Simulation summary

compound, symmetry, system, functional, result
NaZr2Te3, R3m, -, "PET-OMAD, harmonic (on a structure that the potential relaxed and DFT didn't)", "ω_upper/ω_lower of the lowest phonon gap (MLIP, 1 if none) 1; E_ZP (ML potential) 25.5 meV/atom; vibrational entropy at 298 K from a machine-learning potential 226.2 J/(mol K); lattice specific heat C_v at 298 K (harmonic phonons, ML potential) 143.4 J/(mol K)"
In2 Pb2 Te3, "R-3m, rhombohedral", element: In, "PET-OMAD, harmonic (on a structure that the potential relaxed and DFT didn't)", "ω_upper/ω_lower of the lowest phonon gap (MLIP, 1 if none) 1; E_ZP (ML potential) 13.3 meV/atom; vibrational entropy at 298 K from a machine-learning potential 377.3 J/(mol K); lattice specific heat C_v at 298 K (harmonic phonons, ML potential) 172.9 J/(mol K); MLIP-predicted mean indium phonon frequency 75 cm-1; one-dimensional root-mean-square displacement of indium at 298 K (MLIP) 0.147 Å"
Rh1 Ru1 Sn1, "Pnma, orthorhombic", element: Sn, "a learned potential, harmonic, on a structure that the potential relaxed and DFT didn't", "ω_upper/ω_lower of the lowest phonon gap (MLIP, 1 if none) 1; E_ZP (ML potential) 29.0 meV/atom; vibrational entropy at 298 K from a machine-learning potential 103.5 J/(mol K); MLIP-predicted mean tin phonon frequency 159 cm-1; one-dimensional root-mean-square displacement of tin at 298 K (MLIP) 0.069 Å"
CuBe, Cmcm, -, "a learned potential, harmonic, on a structure that the potential relaxed and DFT didn't", "ω_upper/ω_lower of the lowest phonon gap (MLIP, 1 if none) 1.12; E_ZP (ML potential) 56.2 meV/atom; vibrational entropy at 298 K from a machine-learning potential 43.8 J/(mol K)"
RbGd3O4F2, P21/m, -, "a learned potential, harmonic, on a structure that the potential relaxed and DFT didn't", "ω_upper/ω_lower of the lowest phonon gap (MLIP, 1 if none) 1.06; E_ZP (ML potential) 47.1 meV/atom; vibrational entropy at 298 K from a machine-learning potential 273 J/(mol K)"
Mg1 O4 V2, "I-4, tetragonal", -, "PET-OMat, harmonic (on a structure that the potential relaxed and DFT didn't)", "ω_upper/ω_lower of the lowest phonon gap (MLIP, 1 if none) 1.14; E_ZP (ML potential) 65.3 meV/atom; vibrational entropy at 298 K from a machine-learning potential 136.5 J/(mol K); lattice specific heat C_v at 298 K (harmonic phonons, ML potential) 134.4 J/(mol K)"
HfZrGa, P63/mmc, -, "a learned potential, harmonic, on a structure that the potential relaxed and DFT didn't", "ω_upper/ω_lower of the lowest phonon gap (MLIP, 1 if none) 1; E_ZP (ML potential) 25.8 meV/atom; vibrational entropy at 298 K from a machine-learning potential 112.5 J/(mol K)"
NaMg4AlP4, C2/m, -, "a learned potential, harmonic, on a structure that the potential relaxed and DFT didn't", "ω_upper/ω_lower of the lowest phonon gap (MLIP, 1 if none) 1; E_ZP (ML potential) 44.5 meV/atom; vibrational entropy at 298 K from a machine-learning potential 256 J/(mol K)"
tetragonal TlInSe2, I4/mcm, element: Tl, "a learned potential, harmonic, on a structure that the potential relaxed and DFT didn't", "ω_upper/ω_lower of the lowest phonon gap (MLIP, 1 if none) 1.24; E_ZP (ML potential) 20.0 meV/atom; vibrational entropy at 298 K from a machine-learning potential 189.6 J/(mol K); MLIP-predicted mean thallium phonon frequency 41 cm-1; one-dimensional root-mean-square displacement of thallium at 298 K (MLIP) 0.176 Å"
Cu2 Y1 Zn3, "P6/mmm, hexagonal", element: Y, "a learned potential, harmonic, on a structure that the potential relaxed and DFT didn't", "ω_upper/ω_lower of the lowest phonon gap (MLIP, 1 if none) 1; E_ZP (ML potential) 26.7 meV/atom; vibrational entropy at 298 K from a machine-learning potential 218.4 J/(mol K); MLIP-predicted mean yttrium phonon frequency 126 cm-1; one-dimensional root-mean-square displacement of yttrium at 298 K (MLIP) 0.086 Å"
LaThIr2H4, Amm2, element: H, "PET-MAD, harmonic (on a structure that the potential relaxed and DFT didn't)", "ω_upper/ω_lower of the lowest phonon gap (MLIP, 1 if none) 4.68; E_ZP (ML potential) 115.7 meV/atom; vibrational entropy at 298 K from a machine-learning potential 187.2 J/(mol K); lattice specific heat C_v at 298 K (harmonic phonons, ML potential) 116.0 J/(mol K); MLIP-predicted mean hydrogen phonon frequency 1144 cm-1; one-dimensional root-mean-square displacement of hydrogen at 298 K (MLIP) 0.145 Å"
Ca2 F12 Ni3, "R-3, rhombohedral", -, "PET-OMat, harmonic (on a structure that the potential relaxed and DFT didn't)", "ω_upper/ω_lower of the lowest phonon gap (MLIP, 1 if none) 1.14; E_ZP (ML potential) 52.4 meV/atom; vibrational entropy at 298 K from a machine-learning potential 396 J/(mol K); lattice specific heat C_v at 298 K (harmonic phonons, ML potential) 357 J/(mol K)"
B1 Pd6 Y2, "P4/mmm, tetragonal", -, "PET-MAD, harmonic, on a structure that the potential relaxed and DFT didn't", "ω_upper/ω_lower of the lowest phonon gap (MLIP, 1 if none) 2.35; E_ZP (ML potential) 29.7 meV/atom; vibrational entropy at 298 K from a machine-learning potential 345.6 J/(mol K)"
C4 Cu1 Rb3, "R-3m, rhombohedral", -, "a learned potential, harmonic, on a structure that the potential relaxed and DFT didn't", "ω_upper/ω_lower of the lowest phonon gap (MLIP, 1 if none) 1.37; E_ZP (ML potential) 58.7 meV/atom; vibrational entropy at 298 K from a machine-learning potential 288.0 J/(mol K)"
K3Au4, R-3m, -, "a learned potential, harmonic, on a structure that the potential relaxed and DFT didn't", "ω_upper/ω_lower of the lowest phonon gap (MLIP, 1 if none) 1; E_ZP (ML potential) 17.3 meV/atom; vibrational entropy at 298 K from a machine-learning potential 337.4 J/(mol K)"
Ac1 Ni1 Sn2, "Cmcm, orthorhombic", -, "PET-MAD, harmonic (on a structure that the potential relaxed and DFT didn't)", "ω_upper/ω_lower of the lowest phonon gap (MLIP, 1 if none) 1.09; E_ZP (ML potential) 20.5 meV/atom; vibrational entropy at 298 K from a machine-learning potential 175.2 J/(mol K); lattice specific heat C_v at 298 K (harmonic phonons, ML potential) 97.2 J/(mol K)"
Au2 Cl3 I1, "P3112, trigonal", -, "PET-MAD, harmonic (on a structure that the potential relaxed and DFT didn't)", "ω_upper/ω_lower of the lowest phonon gap (MLIP, 1 if none) 1.22; E_ZP (ML potential) 24.0 meV/atom; vibrational entropy at 298 K from a machine-learning potential 274.8 J/(mol K); lattice specific heat C_v at 298 K (harmonic phonons, ML potential) 142.8 J/(mol K)"
Ca3Al2Ge4O14, P321, -, "a learned potential, harmonic, on a structure that the potential relaxed and DFT didn't", "ω_upper/ω_lower of the lowest phonon gap (MLIP, 1 if none) 1.03; E_ZP (ML potential) 78.7 meV/atom; vibrational entropy at 298 K from a machine-learning potential 393 J/(mol K)"
Ag1 F3 Li1, "Pca21, orthorhombic", -, "PET-OMat, harmonic, on a structure that the potential relaxed and DFT didn't", "ω_upper/ω_lower of the lowest phonon gap (MLIP, 1 if none) 1; E_ZP (ML potential) 43.6 meV/atom; vibrational entropy at 298 K from a machine-learning potential 140.5 J/(mol K)"
Ba1 O5 Sr4, "I4/mmm, tetragonal", -, "a learned potential, harmonic, on a structure that the potential relaxed and DFT didn't", "ω_upper/ω_lower of the lowest phonon gap (MLIP, 1 if none) 1; E_ZP (ML potential) 39.5 meV/atom; vibrational entropy at 298 K from a machine-learning potential 288 J/(mol K)"
Al2 O6 Te1, "P42/mnm, tetragonal", element: Te, "a learned potential, harmonic, on a structure that the potential relaxed and DFT didn't", "ω_upper/ω_lower of the lowest phonon gap (MLIP, 1 if none) 1.01; E_ZP (ML potential) 91.3 meV/atom; vibrational entropy at 298 K from a machine-learning potential 105.3 J/(mol K); MLIP-predicted mean tellurium phonon frequency 284 cm-1; one-dimensional root-mean-square displacement of tellurium at 298 K (MLIP) 0.042 Å"
NaTiH4, P-6, -, "PET-OMat, harmonic (on a structure that the potential relaxed and DFT didn't)", "ω_upper/ω_lower of the lowest phonon gap (MLIP, 1 if none) 2.11; E_ZP (ML potential) 135.0 meV/atom; vibrational entropy at 298 K from a machine-learning potential 63.0 J/(mol K); lattice specific heat C_v at 298 K (harmonic phonons, ML potential) 67.2 J/(mol K)"
As2 Gd3 Na1 S2, "R-3m, rhombohedral", -, "PET-OMat, harmonic (on a structure that the potential relaxed and DFT didn't)", "ω_upper/ω_lower of the lowest phonon gap (MLIP, 1 if none) 1; E_ZP (ML potential) 25.8 meV/atom; vibrational entropy at 298 K from a machine-learning potential 300.8 J/(mol K); lattice specific heat C_v at 298 K (harmonic phonons, ML potential) 191.2 J/(mol K)"
Ca1 N2 Nb2, "R-3m, rhombohedral", -, "PET-MAD, harmonic (on a structure that the potential relaxed and DFT didn't)", "ω_upper/ω_lower of the lowest phonon gap (MLIP, 1 if none) 1.07; E_ZP (ML potential) 58.4 meV/atom; vibrational entropy at 298 K from a machine-learning potential 101.0 J/(mol K); lattice specific heat C_v at 298 K (harmonic phonons, ML potential) 101.5 J/(mol K)"